First-principles data

compound  space group  case  theory  remark  result
CsAlP2Se3S4  C2  -  r²SCAN+rVV10  -  electrons per atom (filled shells, Cs 5p) 6.0; band centre from the valence band top (filled shells, Cs 5p) -7.45 eV; electrons per atom (filled shells, Al 3p) 1.7; electrons per atom (filled shells, P 3p) 2.9; electrons per atom (filled shells, Se 4p) 4.4; band centre from the valence band top (filled shells, Se 4p) -2.05 eV
PtGa3  Cmcm  -  r2SCAN  -  states at the Fermi level 0.24 per eV per atom
Ti2Rh  I4/mmm  -3% uniaxial deformation along [001]  AM05  without LO-TO splitting  highest zone-center phonon frequency 351 cm⁻¹
Ag4SiSe4  Cm  Co-on-Ag substitution (CoAg) (site 2 of 3), substituted fraction x = 1/16  PET-OMat-S (machine-learned potential)  -  substitution energy 1.05 eV
V4GaC2  Cmcm  -  r2SCAN  the magnetic order is undecided  largest atomic moment 0.28 μB; magnetisation 0.00 T; size of the spin polarisation at Fermi level 0.00 %; lead of parallel spins over the best other order -2 meV per magnetic atom
Cs2PbCl5Br  I4mm  -  PBEsol  -  lowest optical phonon at the zone centre (negative if imaginary) 36.42 cm⁻¹
Ti6Ga2O  Fm-3m  -  r2SCAN  may be too low, without LO-TO splitting  highest phonon frequency 506 cm-1
La3Al3Si  Imm2  -  r2SCAN  metallic, and in good metals electrons carry most of the heat  bulk over shear modulus 1.49; longitudinal sound speed 4.80 km/s; transverse sound speed 2.86 km/s; mean sound speed 3.16 km/s; Debye temperature 314 K; minimum lattice thermal conductivity 0.65 W/(m K)
Na2NbVS4  P-6m2  -  HSE06  -  theoretical band gap 0.51 eV
Ca6Al7O16 (C12A7 electride)  I-43d  -  r2SCAN  -  shear modulus 53.6 GPa; Young's modulus 137 GPa; Poisson ratio 0.28; density 2.64 g/cm³; hydrostatic bulk modulus 105 GPa; universal anisotropy index 0.00
Al2SSe2  Cc  -  PBEsol  without LO-TO splitting  highest zone-center phonon frequency 483 cm⁻¹
Ba2PdH4  Pnma  -  r2SCAN  -  bulk modulus 41 GPa
Mg2Zr2Hg  I4/mmm  -  PBEsol  -  lowest optical phonon at the zone centre (negative if imaginary) 90.46 cm⁻¹
BaCaF4  I41/amd  -  r2SCAN  -  electrons per atom (filled shells, Ba 5p) 5.9; band centre from the valence band top (filled shells, Ba 5p) -8.17 eV; electrons per atom (filled shells, F 2p) 5.8; band centre from the valence band top (filled shells, F 2p) -1.02 eV
Ca6Ag5In  Cmmm  -  r2SCAN  -  states at the Fermi level per eV per atom of its element (Ca 3d) 0.63; states at the Fermi level per eV per atom of its element (Ag 4d) 0.034; states at the Fermi level per eV per atom of its element (In 5s) 0.021; states at the Fermi level per eV per atom of its element (In 5p) 1.07
Ag9InGa2  P4/mmm  -  r2SCAN  -  interband ε2 (3 eV) 5.2; interband ε2 (5 eV) 3.7